DFT results

compound; space group; functional; result
Sc11Mg13; Cmmm, orthorhombic; r²SCAN; "closest Mg–Mg contact distance 3.07 Å; shortest Sc–Mg distance 3.10 Å"
RbNa2Bi; Pmmn, orthorhombic; r2SCAN+rVV10; "shortest Na–Bi distance 3.21 Å; shortest Rb–Na distance 3.84 Å"
Rb3PaGe2Te6; C2/m, monoclinic; r2SCAN+rVV10; "shortest Pa–Te distance 3.01 Å; shortest Ge–Te distance 3.03 Å; shortest Rb–Te distance 3.62 Å"
TlSrUCl6; P-31c, trigonal; r2SCAN+U; "shortest U–Cl distance 2.78 Å; shortest Sr–Cl distance 2.90 Å; shortest Tl–Cl distance 3.24 Å"
RbScInTe3; P21/m, monoclinic; r2SCAN+rVV10; "shortest In–Te distance 2.83 Å; shortest Sc–Te distance 2.90 Å; shortest Rb–Te distance 3.59 Å"
CrFePt2; I-4m2, tetragonal; r²SCAN; "shortest Cr–Pt distance 2.69 Å; shortest Fe–Pt distance 2.69 Å"
CdTl2GePo4; I-42m, tetragonal; r2SCAN+rVV10; "shortest Ge–Po distance 2.73 Å; shortest Cd–Po distance 2.94 Å; shortest Tl–Po distance 3.56 Å"
Mg4MnPd5; P4/mmm, tetragonal; r²SCAN; "shortest Mn–Pd distance 2.71 Å; shortest Mg–Pd distance 2.74 Å"
Zr2S3; P-31c, trigonal; r²SCAN; shortest Zr–S distance 2.59 Å
Fe4Ni15Sn; P4/mmm, tetragonal; r²SCAN; "shortest Fe–Ni distance 2.46 Å; closest Ni–Ni contact distance 2.46 Å; shortest Ni–Sn distance 2.52 Å"
NbRhIrIn; I-4m2, tetragonal; r²SCAN; "shortest Nb–Ir distance 2.80 Å; shortest Nb–Rh distance 2.80 Å; shortest Rh–In distance 2.80 Å"
Ag3AuF12; P-1; r²SCAN; "shortest Au–F distance 1.91 Å; shortest Ag–F distance 1.93 Å"